Simulation summary

lithium iron dioxide (I41/amd) by DFT-PBEsol (remark: other calculations of this phase find no net moment) -> total magnetic moment 2.95 μB per formula unit
Ca2GaPN4 (Pmn21) by DFT-r2SCAN -> total magnetic moment 0.00 μB per formula unit
VW2B6 (R-3m) by r²SCAN+rVV10 -> total magnetic moment 0.00 μB per formula unit
Sr16W7SeO40 (Pm) by r²SCANh -> total magnetic moment 0.00 μB per formula unit